First-principles data

r²SCAN gives FePd4Cu3 (C2/m) a m(Fe) of 3.38 μ_B.
r²SCAN gives ScTaMn4 (R3m) a m(Sc) of -0.27 μ_B and a m(Ta) of -0.71 μ_B.
r²SCAN predicts that Co3Pd (P63/mmc) has a m(Co) of 2.05 μ_B and a m(Pd) of 0.28 μ_B.
r2SCAN+rVV10 predicts that KCeVS4 (P21/m) has a m(Ce) of 0.96 μ_B and a m(V) of 0.89 μ_B.
r2SCAN+rVV10 predicts that Ce4ZnSe3 (Pm-3m) has a m(Zn) of 0.04 μ_B.
r2SCAN+rVV10 gives SrPaCl6 (C2/m) a m(Pa) of 0.92 μ_B.
r²SCAN gives Co2NiPd6 (C2/m) a m(Co) of 2.26 μ_B and a m(Ni) of 1.10 μ_B.
r²SCAN gives LaScRuO6 (P312) a m(Ru) of 1.13 μ_B and a m(O) of 0.06 μ_B.
r²SCAN predicts that Hf4MnCo3 (Pmmm) has a m(Mn) of 0.05 μ_B.
r²SCAN gives WPd12Sn3 (P4/mmm) a m(W) of 0.60 μ_B.
r2SCAN+U predicts that Ra4YbMn3O12 (R-3m) has a m(Yb) of -1.04 μ_B.
r²SCAN predicts that Li2BaNpF8 (C2) has a m(Np) of 2.61 μ_B.